| crystal | space group | theory | result |
|---|---|---|---|
| BaPdO2 | Cmcm | DFT (r2SCAN) | volume of the unit cell 304.0 Å³; number of formula units Z 4 |
| tetragonal Co₂Pd | I4/mmm, tetragonal | DFT-PBE | unit cell volume (6 atoms) 74.84 Å³ |
| tetragonal LaGaGe | I4₁md, tetragonal | AM05 | unit-cell volume 270.5 Å³; number of formula units Z 4 |
| tetragonal La₂O₂Te (lanthanum oxytelluride) | I4/mmm, tetragonal | SevenNet-l3i5 (machine-learned potential) | unit cell volume 225.9 Å³; number of atoms in the cell 10 |